Calculated properties

Compound & Space group & Functional & Bulk modulus [GPa] \\
\hline
orthorhombic lanthanum gold indium telluride (La2AuInTe5) & Cmc21 & r2SCAN+rVV10 & 49 \\